Simulation summary

Q: What does HSE06 give for triclinic C₂₄H₃₀N₆O₆S₂ (P1̄)?
A: The calculated band gap is 2.85 eV.